Computed values

Calculations on Ag2La2O2SeS (space group P4mm) with r2SCAN (remark: signs depend on the cell's orientation) yield a NLO coefficient d33 of -2.00 pm/V and a NLO coefficient d31 of 1.70 pm/V. Calculations on ZnAlON (space group Pca21) with r2SCAN (remark: signs depend on the cell's orientation) yield a NLO coefficient d32 of -1.06 pm/V, a NLO coefficient d31 of -0.40 pm/V and a NLO coefficient d33 of -0.09 pm/V. Calculations on NaH6TeO6F (space group R3) with r2SCAN (remark: signs depend on the cell's orientation) yield a NLO coefficient d33 of -1.48 pm/V, a NLO coefficient d22 of 0.27 pm/V, a NLO coefficient d11 of -0.15 pm/V and a NLO coefficient d31 of 0.15 pm/V. Calculations on AlInCu2SeS3 (space group P1) with r2SCAN (remark: signs depend on the cell's orientation) yield a NLO coefficient d32 of -22.8 pm/V, a NLO coefficient d22 of -14.2 pm/V, a NLO coefficient d31 of 12.4 pm/V, a NLO coefficient d23 of -10.0 pm/V, a NLO coefficient d33 of -5.96 pm/V and a NLO coefficient d16 of -5.16 pm/V. With r2SCAN, we obtain for Al4CdAs4Se (space group R3m) (remark: signs depend on the cell's orientation) a NLO coefficient d33 of 37.7 pm/V, a NLO coefficient d22 of -22.7 pm/V and a NLO coefficient d31 of -17.5 pm/V. With r2SCAN, we obtain for AlInSe3 (space group Cmc21) (remark: signs depend on the cell's orientation) a NLO coefficient d33 of 12.2 pm/V, a NLO coefficient d32 of 11.3 pm/V and a NLO coefficient d31 of 6.20 pm/V. Calculations on Ge3N4 (space group P31c) with r2SCAN (remark: signs depend on the cell's orientation) yield a NLO coefficient d31 of -1.68 pm/V, a NLO coefficient d11 of 1.65 pm/V and a NLO coefficient d33 of 1.15 pm/V. Calculations on Ag5LaF8 (space group I-4m2) with r2SCAN (remark: signs depend on the cell's orientation) yield a NLO coefficient d31 of -1.33 pm/V.